Computed values

In2PSb (R3m)
functional: DFT-PBEsol
conventional cell volume (hexagonal axes): 355.2 Å³
number of formula units Z: 3